Crystal; Space group; Case; Theory; Remark; Result
Bi5Ba8S; I-4; -; r2SCAN+rVV10; -; "mean Bader atomic volume of barium 31.0 Å^3; mean Bader atomic volume of bismuth 56.4 Å^3; mean Bader atomic volume of sulfur 41.2 Å^3"
TaP; I4_1md; -; r2SCAN with spin–orbit coupling; The undoped crystal's own electrons and holes change the coefficient by 10 μV/K or more up to 10²⁰ per cm³ at 300 K, up to 10²⁰ at 600 K and up to 10²¹ at 900 K, and the second set's often at heavier doping and lower temperature too. Those values, of which some even have their sign reversed, hang on the overlap, and on giving electrons and holes the same relaxation time. r2SCAN can close a real gap. HSE06 gives these bands no gap; "undoped conductivity σ divided by scattering time τ at 300 K 17 ×10¹⁸ per Ω m s; undoped conductivity σ divided by scattering time τ at 600 K 29 ×10¹⁸ per Ω m s; undoped conductivity σ divided by scattering time τ at 900 K 42 ×10¹⁸ per Ω m s"
C17H15BrO; C2; -; r2SCAN+rVV10; -; "mean net atomic charge of C from Bader analysis 0.03 e; mean net atomic charge of H from Bader analysis 0.05 e; mean net atomic charge of O from Bader analysis -1.22 e; mean net atomic charge of Br from Bader analysis -0.10 e"
TeO2; P-1; electrons; r2SCAN with spin–orbit coupling; -; (PF/τ)_max (300 K, abs(S) ≥ 100 μV/K) 13 ×10¹⁰ W/(m K² s)
TiGeSe4; Cmc21; -; r2SCAN+rVV10; -; volume per atom 22.9 Å^3/atom
FrLuSe2; R-3m; -; r2SCAN+rVV10; -; electron effective mass m* 0.42 mₑ
MgTiCuZn; F-43m; +1% biaxial strain in the (110) plane; SevenNet-l3i5 (machine-learned potential); -; lowest zone-center optical phonon frequency (negative if imaginary) 114.4 1/cm
BaMgVF6; Cccm; -; r2SCAN+U; -; net magnetization 0.00 μB/atom
film of Cu(111) on AlF3(01−12) (rhombohedral trifluoride structure); -; -; r2SCAN+rVV10 with HSE06 band edges; -; n-type SBH 2.08 eV
Y4GaCBi; Cmcm; -; r2SCAN meta-GGA; -; "normalized first moment of the occupied C 2p projected density of states about E_F -2.51 eV; bismuth 6s occupation number per atom 1.6; normalized first moment of the occupied Bi 6s projected density of states about E_F -11.52 eV; bismuth 6p occupation number per atom 3.8; normalized first moment of the occupied Bi 6p projected density of states about E_F -3.07 eV"
Mn8WNb3; P3m1; -; r2SCAN meta-GGA; -; largest spin magnetic moment in an atom-centered sphere 2.95 μB
La2Pd2GeBi; P-6m2; -; r2SCAN meta-GGA; -; "lanthanum 5d occupation number per atom 1.9; normalized first moment of the occupied La 5d projected density of states about E_F -2.02 eV; lanthanum 4f occupation number per atom 0.2; normalized first moment of the occupied La 4f projected density of states about E_F -1.32 eV; palladium 4d occupation number per atom 9.3; normalized first moment of the occupied Pd 4d projected density of states about E_F -2.87 eV"
AuPdTeO6; C2/c; -; r2SCAN meta-GGA; -; "palladium 4d occupation number per atom 7.9; occupied Pd 4d band center relative to the valence band maximum -4.37 eV; gold 5d occupation number per atom 9.1; occupied Au 5d band center relative to the valence band maximum -3.05 eV; tellurium 5s occupation number per atom 0.8; occupied Te 5s band center relative to the valence band maximum -10.53 eV"
AgC2N3; P3_121; -; r2SCAN+rVV10; -; "band-gap shift per unit pressure -144 meV/GPa; calculated slope of E_g versus the natural logarithm of volume 3.02 eV; calculated derivative of the smallest direct gap with respect to ln V 3.02 eV; bulk modulus (K) 21.0 GPa"
TiZnCdSe4; I-4; -; PET-OMat-S (machine-learned potential); -; lowest zone-center optical phonon frequency (negative if imaginary) 49.91 1/cm
AlSnO(BO3); Pnma; at 600 K; r2SCAN meta-GGA; -; "50% quantile of the κ_L-weighted phonon frequency distribution 66 1/cm; 90% quantile of the κ_L-weighted phonon frequency distribution 338 1/cm"